Computed values

Calculations on NbFeGe (#62) with DFT (r2SCAN) yield a net moment per formula unit of 0.00 μB.
Calculations on alpha-Co2Si with DFT (r2SCAN) yield a magnetic moment per formula unit of 1.47 μB.
With DFT (r2SCAN), we obtain for Co4AlB4 (#71) a net magnetic moment of 0.00 μB per formula unit.
Calculations on AgInSi2As4 (#82) with DFT (r2SCAN) yield a total magnetic moment of 0.00 μB/formula unit.
With r2SCAN+rVV10, we obtain for NpSe4Cl6 (#2) a magnetic moment per formula unit of 3.00 μB.
Calculations on CaMn2Te3 (P-3m1) with DFT (r2SCAN) (remark: not the ground state) yield a total magnetic moment of 10.00 μB per formula unit.
Calculations on Co8N (#225) with DFT (r2SCAN) yield a total spin moment of 13.22 μB/formula unit.
With DFT (r2SCAN), we obtain for TiTa2VCr5 (Imm2) a net magnetic moment of 0.00 μB per formula unit.